Crystal; Space group; Theory; V/N [Å³/atom]
Be2SnSiAs4; Pc; r²SCAN+rVV10; 20
TlAuSe; Imma; r²SCAN+rVV10; 27
PdCu2Bi; P3; r²SCAN+rVV10; 17
MnN2Br2; C2/m; r²SCAN+rVV10; 24
NaSi2P3; C2; r2SCAN; 21
Pr2Ni2In; P4/mbm; r2SCAN; 22
Co3NiGa4; P4/mmm; r2SCAN; 12
LaCuAl6; P4/mmm; PBEsol; 19
CoSnAl2; Cmcm; r2SCAN; 16
Rb4H2O2BrCl; Pm; r2SCAN; 25
FeOsO4; P21212; r²SCAN+U; 11
In2Al4N5P; P3m1; PBEsol; 13